First-principles data

| compound | space group | theory | result |
|---|---|---|---|
| tetragonal Ga2InZr2 | P4/mbm | r2SCAN | interband ε2 at 0.5 eV 36; interband ε2 at 0.75 eV 32; interband ε2 at 1 eV 27; interband ε2 at 1.25 eV 24; interband ε2 at 1.5 eV 23; interband ε2 at 2 eV 20 |
| tetragonal InPt2Mg2 | P4/mbm | r2SCAN | DOS at the Fermi level (SOC included) 0.25 per eV per atom |